Simulation summary

With PBEsol, harmonic, we obtain for hexagonal SnOsZr (space group P-62m, hexagonal) (element: Sn) a root-mean-square displacement of Sn along one axis at 298 K by PBEsol of 0.068 Å.